* monoclinic Sr4TiMo3O12 [P2/m, no. 10]: r2SCAN+U shifted to the HSE06 gap computed optical absorption onset relative to Eg 0.19 eV, direct absorption onset at α = 10 μm⁻¹ 1.38 eV, ideal solar conversion efficiency of a 0.5 micron thick PV cell without phonon-assisted absorption 27.0 %
* CuInHfSe3 [P21/m]: r2SCAN shifted to the HSE06 gap computed optical absorption onset relative to Eg 0.38 eV, direct absorption onset at α = 10 μm⁻¹ 2.52 eV, coefficient of direct absorption for 589 nm light 4.5 per μm, ideal solar conversion efficiency of a 0.5 micron thick PV cell without phonon-assisted absorption 21.5 %
* tetragonal Fe3VSe4 [P-4, no. 81]: r2SCAN shifted to the HSE06 gap computed optical absorption onset relative to Eg 0.06 eV, direct absorption onset at α = 10 μm⁻¹ 2.00 eV, coefficient of direct absorption for 589 nm light 14 per μm, ideal solar conversion efficiency of a 0.5 micron thick PV cell without phonon-assisted absorption 27.8 %
* rhombohedral Sr2PI [R-3m, no. 166]: r2SCAN+rVV10 shifted to the HSE06 gap computed optical absorption onset relative to Eg 0.13 eV, direct absorption onset at α = 10 μm⁻¹ 2.85 eV, coefficient of direct absorption for 589 nm light 0.00 per μm, ideal solar conversion efficiency of a 0.5 micron thick PV cell without phonon-assisted absorption 13.5 %
* monoclinic Ba2ZnSbP [P2_1/m, no. 11]: r2SCAN+rVV10 shifted to the HSE06 gap computed optical absorption onset relative to Eg 0.46 eV, direct absorption onset at α = 10 μm⁻¹ 1.77 eV, coefficient of direct absorption for 589 nm light 23 per μm, ideal solar conversion efficiency of a 0.5 micron thick PV cell without phonon-assisted absorption 20.2 %
* RbTiSe3 [P-1]: r2SCAN+rVV10 shifted to the HSE06 gap computed optical absorption onset relative to Eg 0.35 eV, direct absorption onset at α = 10 μm⁻¹ 2.03 eV, ideal solar conversion efficiency of a 0.5 micron thick PV cell without phonon-assisted absorption 23.0 %
* Sr2ZnTiS5 [Cmc21]: r2SCAN shifted to the HSE06 gap computed optical absorption onset relative to Eg 0.14 eV, direct absorption onset at α = 10 μm⁻¹ 2.16 eV, coefficient of direct absorption for 589 nm light 6.5 per μm, ideal solar conversion efficiency of a 0.5 micron thick PV cell without phonon-assisted absorption 29.2 %
* chalcopyrite In0.5Ga0.5Sb: r2SCAN+rVV10 shifted to the HSE06 gap computed optical absorption onset relative to Eg 0.10 eV, direct absorption onset at α = 10 μm⁻¹ 1.85 eV, coefficient of direct absorption for 589 nm light 37 per μm, ideal solar conversion efficiency of a 0.5 micron thick PV cell without phonon-assisted absorption 16.4 %
* orthorhombic La2ZrS5 [Pnma, no. 62]: r2SCAN shifted to the HSE06 gap computed optical absorption onset relative to Eg 0.50 eV, direct absorption onset at α = 10 μm⁻¹ 2.98 eV, coefficient of direct absorption for 589 nm light 0.039 per μm, ideal solar conversion efficiency of a 0.5 micron thick PV cell without phonon-assisted absorption 12.0 %
* rhombohedral RaIrF6 [R-3m, no. 166]: r2SCAN shifted to the HSE06 gap computed optical absorption onset relative to Eg 0.09 eV, direct absorption onset at α = 10 μm⁻¹ 2.33 eV, coefficient of direct absorption for 589 nm light 0.00 per μm, ideal solar conversion efficiency of a 0.5 micron thick PV cell without phonon-assisted absorption 6.0 %
* trigonal CeCdI6 [P-31m, no. 162]: r2SCAN+rVV10 shifted to the HSE06 gap computed optical absorption onset relative to Eg 0.23 eV, direct absorption onset at α = 10 μm⁻¹ 2.09 eV, coefficient of direct absorption for 589 nm light 10 per μm, ideal solar conversion efficiency of a 0.5 micron thick PV cell without phonon-assisted absorption 22.3 %
* rhombohedral ordered Mg0.5Hg0.5Te [R3m, no. 160]: r2SCAN+rVV10 shifted to the HSE06 gap computed optical absorption onset relative to Eg 0.03 eV, direct absorption onset at α = 10 μm⁻¹ 2.04 eV, coefficient of direct absorption for 589 nm light 11 per μm, ideal solar conversion efficiency of a 0.5 micron thick PV cell without phonon-assisted absorption 30.2 %
* rhombohedral K2MnSnI6 [R-3, no. 148]: r2SCAN+U+rVV10 shifted to the HSE06 gap computed optical absorption onset relative to Eg 0.21 eV, direct absorption onset at α = 10 μm⁻¹ 3.01 eV, coefficient of direct absorption for 589 nm light 0.00 per μm, ideal solar conversion efficiency of a 0.5 micron thick PV cell without phonon-assisted absorption 6.6 %
* tetragonal Ca2OsO6 [P4_2/mnm, no. 136]: r2SCAN shifted to the HSE06 gap computed optical absorption onset relative to Eg 0.31 eV, direct absorption onset at α = 10 μm⁻¹ 2.53 eV, coefficient of direct absorption for 589 nm light 0.0092 per μm, ideal solar conversion efficiency of a 0.5 micron thick PV cell without phonon-assisted absorption 13.9 %
* rhombohedral MgIn2IrO6 [R3, no. 146]: r2SCAN shifted to the HSE06 gap computed optical absorption onset relative to Eg 0.12 eV, direct absorption onset at α = 10 μm⁻¹ 1.76 eV, ideal solar conversion efficiency of a 0.5 micron thick PV cell without phonon-assisted absorption 25.0 %
* orthorhombic CsAgPuS3 [Cmcm, no. 63]: r2SCAN+rVV10 shifted to the HSE06 gap computed optical absorption onset relative to Eg 0.30 eV, direct absorption onset at α = 10 μm⁻¹ 1.82 eV, ideal solar conversion efficiency of a 0.5 micron thick PV cell without phonon-assisted absorption 23.4 %
* hexagonal RaCdOSe [P6_3mc, no. 186]: r2SCAN+rVV10 shifted to the HSE06 gap computed optical absorption onset relative to Eg 0.02 eV, direct absorption onset at α = 10 μm⁻¹ 3.22 eV, coefficient of direct absorption for 589 nm light 0.00 per μm, ideal solar conversion efficiency of a 0.5 micron thick PV cell without phonon-assisted absorption 13.0 %
* Sr2ZrVO6 [P-1]: r2SCAN+U shifted to the HSE06 gap computed optical absorption onset relative to Eg 0.25 eV, direct absorption onset at α = 10 μm⁻¹ 2.96 eV, coefficient of direct absorption for 589 nm light 0.00 per μm, ideal solar conversion efficiency of a 0.5 micron thick PV cell without phonon-assisted absorption 5.3 %
* orthorhombic ordered Hf0.5Zr0.5NI [Pmm2, no. 25]: r2SCAN+rVV10 shifted to the HSE06 gap computed optical absorption onset relative to Eg 0.23 eV, direct absorption onset at α = 10 μm⁻¹ 3.88 eV, coefficient of direct absorption for 589 nm light 0.00 per μm, ideal solar conversion efficiency of a 0.5 micron thick PV cell without phonon-assisted absorption 10.9 %
* trigonal MgBe2P2 [P-3m1, no. 164]: r2SCAN shifted to the HSE06 gap computed optical absorption onset relative to Eg 2.51 eV, direct absorption onset at α = 10 μm⁻¹ 4.06 eV, coefficient of direct absorption for 589 nm light 0.00 per μm, ideal solar conversion efficiency of a 0.5 micron thick PV cell without phonon-assisted absorption 0.1 %
* CdPuO4(OH)2 [P1]: r2SCAN shifted to the HSE06 gap+SOC computed optical absorption onset relative to Eg 0.02 eV, direct absorption onset at α = 10 μm⁻¹ 2.59 eV, coefficient of direct absorption for 589 nm light 0.00 per μm, ideal solar conversion efficiency of a 0.5 micron thick PV cell without phonon-assisted absorption 14.5 %